Simulation summary

Compound	Space group	Method	Remark	Result
Mg2ScSe3	C2/m, no. 12	r²SCAN	-	net magnetic moment 0.00 μB/formula unit
ZrCo4Zn8	I4/mmm, no. 139	r²SCAN	-	net moment 6.16 μB/formula unit
Ni2VSn	Cmcm, no. 63	r²SCAN	-	magnetic moment 0.00 μB/formula unit
GeNb2O7	P2/c, no. 13	r²SCAN	-	total magnetic moment 0.00 μB/formula unit
CaIrO3F	P63/mmc, no. 194	r²SCAN	-	magnetic moment 0.00 μB/formula unit
ErPtSb	P42/mmc	rMS-RPBEl	another spin order may be lower	total spin moment 2.75 μB/formula unit
ScSbNi2O6	R3	HISS	not the ground state	total spin moment 4.0 μB/formula unit
ZnCo15(CO3)16	R-3, no. 148	r2SCAN+U	-	magnetic moment 3.00 μB/formula unit
LaAgSn	P63mc, no. 186	GGA-PBE	-	net magnetisation 0.00 μB per formula unit
SnI2Cl6	I4/m, no. 87	rev-vdW-DF2	-	total magnetic moment per formula unit 0.00 μB
Au2ScGaO4	P2/m, no. 10	r2SCAN+rVV10	-	net moment 0.00 μB/formula unit
HfCo2Au	P4/mmm, no. 123	LDA	-	total magnetic moment per formula unit 0.84 μB